First-principles data

Task: estimate the r2SCAN+rVV10 with HSE06 band edges result for Pm-3n V3Sn (100) on top of P4/nmm LiOH (001) (remark: this method failed a lab check: a barrier's change between two metals on one substrate).
Answer: Schottky barrier to the conduction band 1.19 eV and Schottky barrier to the valence band 5.00 eV

Q: What does r2SCAN with HSE06 band edges give for Mg on In's site in InVO4 in Cmcm?
A: The full width at half maximum of the emission band at 300 K for electron capture at charge 0 is 0.60 eV.

Q: What does EAM (force field) give for NiPd2Fe in P2/m, monoclinic?
A: The cell volume per atom is 13 Å3/atom.

Q: What does PBEsol give for CrTaC in P3m1, trigonal (biaxially strained by +0.75% in the (11-20) plane)?
A: The density of states N(E) averaged over approximately EF ± 0.2 eV is 0.442 states/eV per atom, the average vF is 3.908 10⁵ m/s, the E_strain is 2.273 meV per atom and the average in-plane stress (σxx + σyy)/2 (tensile > 0) is 4.080 GPa.

Task: estimate the r2SCAN+U result for PuMnCd2O6 in R-3, rhombohedral.
Answer: Mn spin moment magnitude (with SOC) 2.86 Bohr magnetons, Pu spin moment magnitude (with SOC) 3.26 Bohr magnetons and total spin magnetic moment with spin-orbit coupling 6.84 μB per formula unit

Task: estimate the r2SCAN result for CsClF6 in R-3m.
Answer: convex hull distance ΔE_hull 0.0 meV per atom, cohesive energy of the solid 2.20 eV/atom and theoretical density 3.27 g/cc

Q: What does r2SCAN with HSE06 band edges give for O on F's site in BaAgSF in P4/nmm (in the growth that favours it most) (remark: further charges may be stable)?
A: The ΔHf (EF = E_VBM + Eg/2) is 1.04 eV.

Q: What does r2SCAN give for Cs3CaTc2O8 in P-3m1?
A: The computed Eg (insulating spin channel) is 4.02 eV.

Task: estimate the r2SCAN result for MoHfC2 in R3m, rhombohedral.
Answer: 11 component of the elastic stiffness tensor in Voigt notation 540 GPa, 12 component of the elastic stiffness tensor in Voigt notation 155 GPa, 13 component of the elastic stiffness tensor in Voigt notation 150 GPa, 33 component of the elastic stiffness tensor in Voigt notation 673 GPa, 44 component of the elastic stiffness tensor in Voigt notation 193 GPa and 14 component of the elastic stiffness tensor in Voigt notation -19.8 GPa

Task: estimate the r2SCAN shifted to the HSE06 gap result for Gd2BO3F3 in P21/c, monoclinic.
Answer: photon energy hν at the 1 per micron onset of direct absorption 7.66 eV, computed absorption onset relative to the band gap 0.28 eV, photon energy hν at the 10 per micron onset of direct absorption 8.38 eV, direct-transition absorption coefficient α(589 nm) 0.00 per μm and ideal solar cell efficiency for a 0.5 μm thick absorber with direct absorption only 0.0 %

Q: What does PBEsol give for ordered Hf0.75Zr0.25O2 in P-43m, cubic?
A: The computed Eg^dir is 4.317 eV.

Task: estimate the r2SCAN result for Am(IO3)3 in P21/c.
Answer: saturation magnetisation μ_0M_s 0.33 T

Task: estimate the r2SCAN result for Ag2Y3 in I4/mmm, tetragonal.
Answer: number of electrons outside the atoms per formula unit 0.20

Q: What does PBEsol give for PdCaO3 in Cmcm, orthorhombic?
A: The electron band mass is 0.96 m0.

Q: What does HSE06 give for CuTlRbBr6 in P1, triclinic?
A: The computed Eg (direct) is 2.03 eV and the computed band gap including spin-orbit coupling is 2.01 eV.

Task: estimate the r2SCAN+rVV10 result for SrPb3Se4 in Pm-3m.
Answer: cell volume per atom 29 Å3/atom

Task: estimate the HSE06 + spin-orbit coupling result for ordered In0.5Ga0.5S in I4/mcm, tetragonal.
Answer: a-axis electrical conductivity per relaxation time σ/τ of the undoped material at 300 K 0.61 ×10¹⁸ per Ω m s, a-axis electrical conductivity per relaxation time σ/τ of the undoped material at 600 K 1.7 ×10¹⁸ per Ω m s, a-axis electrical conductivity per relaxation time σ/τ of the undoped material at 900 K 3.1 ×10¹⁸ per Ω m s, intrinsic c-axis conductivity per unit relaxation time (σc/τ) at T = 300 K 2.9 ×10¹⁸ per Ω m s, intrinsic c-axis conductivity per unit relaxation time (σc/τ) at T = 600 K 8.8 ×10¹⁸ per Ω m s and intrinsic c-axis conductivity per unit relaxation time (σc/τ) at T = 900 K 17 ×10¹⁸ per Ω m s

Task: estimate the HSE06 result for the Cr_Mg defect in MgBaO2 in Cmcm, orthorhombic.
Answer: (0/-1) acceptor level above the valence band 4.15 eV and (0/-1) acceptor level below the conduction band 0.54 eV

Q: What does HSE06 give for Ni2Mn3CrP6O24 in P1, triclinic?
A: The computed energy band gap is 2.1 eV.

Task: estimate the r2SCAN+U result for YCrB2O6 in R-3, rhombohedral.
Answer: cell volume per atom 10 Å3/atom

Task: estimate the r2SCAN result for the Ge_Si defect (site 1 of 4) in TiSi4TaC6 in P3m1, trigonal (substituted fraction x = 1/16).
Answer: energy of substitution 1.3 eV

Q: What does r2SCAN give for Sn2InPt2RuY3 in Amm2, orthorhombic?
A: The ε2 at 3 eV excluding the intraband (Drude) term is 16 and the ε2 at 5 eV excluding the intraband (Drude) term is 8.4.

Q: What does r2SCAN shifted to the HSE06 gap give for Cu6GeWSe8 in P63mc, hexagonal?
A: The computed absorption onset relative to the band gap is 0.02 eV, the photon energy hν at the 10 per micron onset of direct absorption is 2.15 eV, the direct-transition absorption coefficient α(589 nm) is 8.9 per μm and the ideal solar cell efficiency for a 0.5 μm thick absorber with direct absorption only is 32.4 %.

Q: What does r2SCAN+rVV10 give for Zn2KRbAs2 in P-3m1, trigonal?
A: The convex hull distance ΔE_hull is 0.0 meV per atom, the cohesive energy of the solid is 2.45 eV/atom and the theoretical density is 4.20 g/cc.